We ran PBEsol on NdNi2Si2 [I4/mmm] and found that its volume of the conventional unit cell is 151.0 Å³ and its number of atoms in the cell is 10.
We ran r2SCAN on YSi2N3 [Pba2] and found that its volume of the conventional unit cell (Z = 12) is 923.0 Å³.